HfTiSi4 in F222, orthorhombic / optB86b-vdW / cell volume V 364.4 Å³ / number of formula units Z 4 / volume per atom 15.19 Å³
Ca2MgVO4 in Cmmm, orthorhombic / HSE06 (remark: not the ground state) / volume of the conventional unit cell 189.2 Å³ / number of atoms in the cell 16
TiTa2C2 in Immm / PBEsol / volume of the unit cell 124.9 Å³ / number of formula units Z 2
beta′-TiNi2Al / PBEsol / volume of the conventional unit cell 198.0 Å³ / number of formula units Z 4 / volume per atom 12.37 Å³